{"formula": "PuIn3", "sg": "Pm-3m", "xc": "SCAN+rVV10", "remark": "not the ground state", "unit cell volume (Z = 1) [Å³]": 96.61}
{"formula": "Ga2AlB3N2P4", "sg": "Cm", "xc": "PET-OMAD-S (machine-learned potential)", "unit-cell volume (Z = 2) [Å³]": 312.0}
{"formula": "BaSr3Sn2O8", "sg": "Cm", "xc": "r2SCAN", "cell volume [Å³]": 429.5, "number of atoms in the cell": 28}
{"formula": "CsBa2SnS4Cl", "sg": "P2_1/c", "xc": "LDA", "volume of the conventional unit cell [Å³]": 1037, "number of atoms in the cell": 36}
{"formula": "ZnHf6N3", "sg": "P2_1/m", "xc": "r2SCAN", "cell volume (20 atoms) [Å³]": 304.8}
{"formula": "YPt4Ag", "sg": "F-43m", "xc": "r2SCAN", "cell volume V (24 atoms) [Å³]": 426.8, "volume per atom [Å³]": 17.78}
{"formula": "Rb5Ni2Pd3F15", "sg": "P4/mmm", "xc": "r2SCAN+U", "volume of the unit cell (25 atoms) [Å³]": 374.5}
{"formula": "BeCd4STe4", "sg": "Imm2", "xc": "HSE06", "volume of the unit cell (20 atoms) [Å³]": 604.4, "volume per atom [Å³]": 30.22}